Simulation summary

Task: estimate the HSE result for lutetium-site zirconium (Zr_Lu) in scheelite lutetium orthoniobate (space group I4₁/a, #88) (remark: further charges may be stable).
Answer: transition level above valence band (+1/0) 4.46 eV and transition level below conduction band (+1/0) 0.89 eV

Q: What does r²SCAN with HSE06 band edges give for an antimony-on-oxygen antisite defect (Sb_O) in hexagonal Ca₃SbBO₃ (space group P6₃/mmc, #194) (remark: further charges may be stable)?
A: The transition level above valence band (+2/+1) is 0.46 eV, the transition level below conduction band (+2/+1) is 2.44 eV, the transition level above valence band (+1/-1) is 2.02 eV and the transition level below conduction band (+1/-1) is 0.88 eV.

Task: estimate the DD-RSH-CAM result for interstitial Bi in YBiO3 (space group Pnma) (remark: further charges may be stable).
Answer: transition level above valence band (+5/+3) 0.81 eV, transition level below conduction band (+5/+3) 3.72 eV, transition level above valence band (+3/+1) 1.96 eV, transition level below conduction band (+3/+1) 2.57 eV, transition level above valence band (+1/-3) 2.72 eV and transition level below conduction band (+1/-3) 1.81 eV

Task: estimate the HSE result for S vacancy in BaSrGeS4 (space group P21/m) (site 4f at 0.5 0.01 0.25) (remark: further charges may be stable; By its imaginary polar vibration the perfect crystal would distort at 0 K, and these numbers are for the undistorted form).
Answer: transition level above valence band (+2/0) 1.31 eV and transition level below conduction band (+2/0) 2.23 eV

Task: estimate the r²SCAN+rVV10 with HSE06 band edges result for palladium-site vanadium in trigonal palladium thiophosphate (space group P3̄m1, #164).
Answer: transition level above valence band (+1/0) 1.47 eV, transition level below conduction band (+1/0) 1.13 eV, transition level above valence band (0/-1) 2.39 eV and transition level below conduction band (0/-1) 0.21 eV

Q: What does HSE give for a selenium interstitial (Seᵢ) in spinel Y₂MgSe₄?
A: The transition level above valence band (+2/+1) is 0.10 eV, the transition level below conduction band (+2/+1) is 2.07 eV, the transition level above valence band (+1/0) is 0.38 eV and the transition level below conduction band (+1/0) is 1.79 eV.

Task: estimate the r²SCAN with HSE06 band edges result for an aluminum-on-boron antisite defect (Al_B) in triclinic Ba₈Al₁₀O₅(BO₃)₁₂ (space group P1̄, #2) (site 2i at 0.4 0.72 0.65).
Answer: transition level above valence band (0/-2) 5.79 eV and transition level below conduction band (0/-2) 0.46 eV

Q: What does DD-RSH-CAM give for calcium-site lithium (Li_Ca) in anorthite (CAS2) (space group P1̄, #2) (site 2i at 0.19 0.08 0.08) (remark: further charges may be stable)?
A: The transition level above valence band (0/-1) is 2.63 eV and the transition level below conduction band (0/-1) is 6.84 eV.

Task: estimate the PBE0 result for the hydrogen–nitrogen complex (Hᵢ–N_O) in alpha-aluminium oxide (remark: N_O–H_i(+4) may not be converged; the host may rearrange around N_O–H_i(+4)).
Answer: transition level above valence band (+4/+2) 1.01 eV

Q: What does DD-RSH-CAM give for a fluorine vacancy defect (Vac_F) in triclinic SbOF₃ (space group P1̄, #2) (site 2i at 0.4 0.13 0.27)?
A: The transition level above valence band (+1/0) is 5.38 eV, the transition level below conduction band (+1/0) is 3.13 eV, the transition level above valence band (0/-1) is 5.43 eV and the transition level below conduction band (0/-1) is 3.07 eV.

Task: estimate the HSE result for F on O's site in CuInW2O8 (space group C2/c) (site 8f at 0.13 0.32 0.1).
Answer: transition level above valence band (+1/0) 0.96 eV, transition level below conduction band (+1/0) 0.73 eV, transition level above valence band (0/-1) 1.41 eV and transition level below conduction band (0/-1) 0.27 eV

Q: What does HSE give for a barium vacancy defect (Vac_Ba) in monoclinic BaMg₃TiN₄ (space group Cm, #8)?
A: The transition level above valence band (-1/-2) is 0.95 eV.